DFT results

- Ag8Ga (space group I4/mmm, tetragonal): PET-OMat-S (machine-learned potential) bulk modulus B 84 GPa
- Sc2Co (space group I4/mmm, tetragonal): DFT-r2SCAN logarithmic volume derivative of the magnetic moment 0.76, bulk modulus (K) 75.4 GPa
- ordered Sn0.125Ge0.75Si0.125 (space group Pm, monoclinic), point defect Sb_Sn, 1/4 substitution: DFT-HSE06 calculated E_gap (HOMO-LUMO) 0.000 eV
- Fm-3m niobium nitride (100)/Fd-3m carbon(100) stack: r²SCAN+rVV10 shortest interatomic distance across the interface 1.51 Å, interface dipole potential -3.01 eV
- AlPOSe3 (space group P1, triclinic): DFT-PBEsol lowest zone-center optical phonon frequency (negative if imaginary) 49.28 cm-1, ⟨ε_∞⟩ 5.636, isotropically averaged refractive index n(λ → ∞) 2.374
- Sc3Co2In3 (space group Immm, orthorhombic): DFT-r2SCAN elastic tensor component C11 162 GPa, elastic tensor component C12 38.6 GPa, elastic tensor component C13 64.0 GPa, elastic tensor component C22 153 GPa, elastic tensor component C23 51.0 GPa, elastic tensor component C33 118 GPa
- ZrTa3Fe8 (space group R3m): DFT-r2SCAN E_form -0.1 eV per atom
- Na4ReN3 (space group Cc, monoclinic): DFT-r2SCAN shear modulus 19 GPa, Young's modulus of elasticity 50 GPa
- Tl-1201 (TlSr2CuO5) (space group P4/mmm, tetragonal): DFT-r2SCAN shear modulus 60 GPa, Young's modulus of elasticity 155 GPa
- AgAtCl2 (space group C2/m): r²SCAN+rVV10 electron effective mass m_n* (density of states) 0.80 m_e, electron effective density of states (Nc) at 300 K 1.8e+19 per cm³, E_CB2 − E_CB1 3.11 eV, hole effective mass m_h* 0.86 m_e, density of states effective mass of holes 1.6 m_e, valence band effective density of states N_v at 300 K 5.1e+19 per cm³
- AuInSn (space group R-3m, rhombohedral): DFT-PBEsol lowest zone-center optical phonon frequency (negative if imaginary) 35.09 cm-1
- Im-3m tungsten(110)/C2/c lanthanum niobate (010) stack: r²SCAN+rVV10 (remark: this method failed a lab check: work of separation) work of separation 1.42 J/m²
- RbMgBi (space group P4/nmm), -1.5% biaxial strain in the (110) plane: DFT (LDA) lowest zone-center optical phonon frequency (negative if imaginary) 51.88 cm-1
- YMgAu4Al2 (space group R-3m, rhombohedral): DFT-r2SCAN Im ε_inter at ħω = 0.5 eV 90, Im ε_inter at ħω = 0.75 eV 62, Im ε_inter at ħω = 1 eV 54, Im ε_inter at ħω = 1.25 eV 32, Im ε_inter at ħω = 1.5 eV 19, Im ε_inter at ħω = 2 eV 11
- Ia-3 thulium oxide (110)/F-43m ErNiSb(110) stack: r²SCAN+rVV10 work of separation 1.29 J/m², shortest interatomic distance across the interface 2.10 Å, interface dipole potential -1.66 eV
- kukharenkoite-(La) (Ba2La(CO3)3F): DFT-r2SCAN ω_max 1552 cm-1, highest zone-centre LO frequency 1552 cm-1, arithmetic mean of the phonon frequencies 498 cm-1, Debye temperature from the mean phonon frequency 956 K, maximum phonon gap width Δω_max 344 cm-1, zero-point energy 92.6 meV/atom